Al2NiSe4 in #12, on the lattice of NiCo2Se4
functional: PBEsol+DMFT
electronic heat capacity coefficient: 9.898 mJ/(mol K²)